DFT results

CaZnGa (P63/mmc) by DFT-r2SCAN -> interband contribution to ε_2 at 3 eV 7.3, interband contribution to ε_2 at 5 eV 5.1
monoclinic MgZr5In6 (C2/m) by DFT-r2SCAN -> interband contribution to ε_2 at 0.5 eV 57, interband contribution to ε_2 at 0.75 eV 37, interband contribution to ε_2 at 1 eV 26, interband contribution to ε_2 at 1.25 eV 22, interband contribution to ε_2 at 1.5 eV 22, interband contribution to ε_2 at 2 eV 19
rhombohedral Y4MgAg2Zn (R-3m) by DFT-r2SCAN -> interband contribution to ε_2 at 0.5 eV 43, interband contribution to ε_2 at 0.75 eV 29, interband contribution to ε_2 at 1 eV 24, interband contribution to ε_2 at 1.25 eV 16, interband contribution to ε_2 at 1.5 eV 13, interband contribution to ε_2 at 2 eV 12
tetragonal ZrPd6Sn (P4/mmm) by DFT-r2SCAN -> interband contribution to ε_2 at 0.5 eV 8.8, interband contribution to ε_2 at 0.75 eV 18, interband contribution to ε_2 at 1 eV 40, interband contribution to ε_2 at 1.25 eV 42, interband contribution to ε_2 at 1.5 eV 38, interband contribution to ε_2 at 2 eV 30
hexagonal La3Ir2PtZn3 (P-62m) by DFT-r2SCAN -> interband contribution to ε_2 at 0.5 eV 84, interband contribution to ε_2 at 0.75 eV 48, interband contribution to ε_2 at 1 eV 41, interband contribution to ε_2 at 1.25 eV 37, interband contribution to ε_2 at 1.5 eV 29, interband contribution to ε_2 at 2 eV 21
hexagonal Zr6RhGe2 (P-62m) by DFT-r2SCAN -> interband contribution to ε_2 at 0.5 eV 81, interband contribution to ε_2 at 0.75 eV 43, interband contribution to ε_2 at 1 eV 32, interband contribution to ε_2 at 1.25 eV 30, interband contribution to ε_2 at 1.5 eV 28, interband contribution to ε_2 at 2 eV 18
tetragonal MgCu5Al2 (I41/amd) by DFT-r2SCAN -> interband contribution to ε_2 at 3 eV 16, interband contribution to ε_2 at 5 eV 5.9
monoclinic La4RhPtTe2 (P2/m) by r²SCAN+rVV10 -> interband contribution to ε_2 at 0.5 eV 20, interband contribution to ε_2 at 0.75 eV 15, interband contribution to ε_2 at 1 eV 12, interband contribution to ε_2 at 1.25 eV 10, interband contribution to ε_2 at 1.5 eV 8.2, interband contribution to ε_2 at 2 eV 5.1
tetragonal TiPt6Zn (P4/mmm) by DFT-r2SCAN -> interband contribution to ε_2 at 3 eV 21, interband contribution to ε_2 at 5 eV 5.7
Sm2MgGe2 (P4/mbm) by DFT-r2SCAN -> interband contribution to ε_2 at 0.5 eV 15, interband contribution to ε_2 at 0.75 eV 19, interband contribution to ε_2 at 1 eV 15, interband contribution to ε_2 at 1.25 eV 14, interband contribution to ε_2 at 1.5 eV 17, interband contribution to ε_2 at 2 eV 18
tetragonal Ag2HgGeTe4 (I-42m) by r²SCAN+rVV10 -> interband contribution to ε_2 at 3 eV 7.8, interband contribution to ε_2 at 5 eV 9.2
monoclinic ScHfAu (C2/m) by DFT-r2SCAN -> interband contribution to ε_2 at 3 eV 12, interband contribution to ε_2 at 5 eV 6.6
orthorhombic Sr6MgAg5 (Immm) by DFT-r2SCAN -> interband contribution to ε_2 at 0.5 eV 23, interband contribution to ε_2 at 0.75 eV 12, interband contribution to ε_2 at 1 eV 6.8, interband contribution to ε_2 at 1.25 eV 4.1, interband contribution to ε_2 at 1.5 eV 3.7, interband contribution to ε_2 at 2 eV 6.9
monoclinic TiMo2Te6 (C2/m) by r²SCAN+rVV10 -> interband contribution to ε_2 at 0.5 eV 20, interband contribution to ε_2 at 0.75 eV 14, interband contribution to ε_2 at 1 eV 11, interband contribution to ε_2 at 1.25 eV 11, interband contribution to ε_2 at 1.5 eV 11, interband contribution to ε_2 at 2 eV 9.9
tetragonal Sc4MgPt5 (P4/mmm) by DFT-r2SCAN -> interband contribution to ε_2 at 0.5 eV 73, interband contribution to ε_2 at 0.75 eV 21, interband contribution to ε_2 at 1 eV 15, interband contribution to ε_2 at 1.25 eV 11, interband contribution to ε_2 at 1.5 eV 10, interband contribution to ε_2 at 2 eV 8.1
rhombohedral SrYIn4O8 (R3m) by DFT-r2SCAN -> interband contribution to ε_2 at 0.5 eV 0.00, interband contribution to ε_2 at 0.75 eV 0.00, interband contribution to ε_2 at 1 eV 0.00, interband contribution to ε_2 at 1.25 eV 0.16, interband contribution to ε_2 at 1.5 eV 2.6, interband contribution to ε_2 at 2 eV 1.4
orthorhombic Ca2RhCuSn4 (Amm2) by DFT-r2SCAN -> interband contribution to ε_2 at 0.5 eV 45, interband contribution to ε_2 at 0.75 eV 30, interband contribution to ε_2 at 1 eV 27, interband contribution to ε_2 at 1.25 eV 22, interband contribution to ε_2 at 1.5 eV 19, interband contribution to ε_2 at 2 eV 16
BaCaPd4 (F-43m) by DFT-r2SCAN -> interband contribution to ε_2 at 3 eV 12, interband contribution to ε_2 at 5 eV 5.5
tetragonal Ta4CoZn (P4/mcc) by DFT-r2SCAN -> interband contribution to ε_2 at 0.5 eV 66, interband contribution to ε_2 at 0.75 eV 46, interband contribution to ε_2 at 1 eV 34, interband contribution to ε_2 at 1.25 eV 33, interband contribution to ε_2 at 1.5 eV 26, interband contribution to ε_2 at 2 eV 25
orthorhombic YSc5Ir6 (Cmmm) by DFT-r2SCAN -> interband contribution to ε_2 at 3 eV 6.5, interband contribution to ε_2 at 5 eV 17
monoclinic Fr2Rb2CuO2 (C2/m) by r²SCAN+rVV10 -> interband contribution to ε_2 at 0.5 eV 7.6, interband contribution to ε_2 at 0.75 eV 1.8, interband contribution to ε_2 at 1 eV 4.4, interband contribution to ε_2 at 1.25 eV 2.1, interband contribution to ε_2 at 1.5 eV 1.2, interband contribution to ε_2 at 2 eV 0.89
tetragonal Nb3Ir2Pd (P4/mmm) by DFT-r2SCAN -> interband contribution to ε_2 at 0.5 eV 70, interband contribution to ε_2 at 0.75 eV 38, interband contribution to ε_2 at 1 eV 28, interband contribution to ε_2 at 1.25 eV 28, interband contribution to ε_2 at 1.5 eV 31, interband contribution to ε_2 at 2 eV 25
monoclinic CuAuZn4 (C2/m) by DFT-r2SCAN -> interband contribution to ε_2 at 0.5 eV 55, interband contribution to ε_2 at 0.75 eV 35, interband contribution to ε_2 at 1 eV 29, interband contribution to ε_2 at 1.25 eV 26, interband contribution to ε_2 at 1.5 eV 25, interband contribution to ε_2 at 2 eV 18
orthorhombic ThCrB4 (Pbam) by DFT-r2SCAN -> interband contribution to ε_2 at 3 eV 13, interband contribution to ε_2 at 5 eV 11
hexagonal Sc6Sn2As (P-62m) by DFT-r2SCAN -> interband contribution to ε_2 at 3 eV 11, interband contribution to ε_2 at 5 eV 8.9
monoclinic Sr3Au4Zn2 (C2/m) by DFT-r2SCAN -> interband contribution to ε_2 at 3 eV 6.0, interband contribution to ε_2 at 5 eV 5.3
LaRh4As3 (P4/mmm) by DFT-r2SCAN -> interband contribution to ε_2 at 3 eV 10, interband contribution to ε_2 at 5 eV 9.2
cubic CaYPtCu (F-43m) by DFT-r2SCAN -> interband contribution to ε_2 at 0.5 eV 75, interband contribution to ε_2 at 0.75 eV 21, interband contribution to ε_2 at 1 eV 10, interband contribution to ε_2 at 1.25 eV 7.3, interband contribution to ε_2 at 1.5 eV 6.7, interband contribution to ε_2 at 2 eV 7.7
Sc2Cu3 (Fdd2) by DFT-r2SCAN -> interband contribution to ε_2 at 0.5 eV 131, interband contribution to ε_2 at 0.75 eV 73, interband contribution to ε_2 at 1 eV 46, interband contribution to ε_2 at 1.25 eV 34, interband contribution to ε_2 at 1.5 eV 23, interband contribution to ε_2 at 2 eV 11
monoclinic Mg2NbPd8 (C2/m) by DFT-r2SCAN -> interband contribution to ε_2 at 0.5 eV 77, interband contribution to ε_2 at 0.75 eV 46, interband contribution to ε_2 at 1 eV 42, interband contribution to ε_2 at 1.25 eV 36, interband contribution to ε_2 at 1.5 eV 32, interband contribution to ε_2 at 2 eV 34
monoclinic Zr2Ti2C3 (C2/m) by DFT-r2SCAN -> interband contribution to ε_2 at 0.5 eV 28, interband contribution to ε_2 at 0.75 eV 17, interband contribution to ε_2 at 1 eV 19, interband contribution to ε_2 at 1.25 eV 19, interband contribution to ε_2 at 1.5 eV 16, interband contribution to ε_2 at 2 eV 14
LaMg6Ga2 (P4/mmm) by DFT-r2SCAN -> interband contribution to ε_2 at 3 eV 8.8, interband contribution to ε_2 at 5 eV 3.4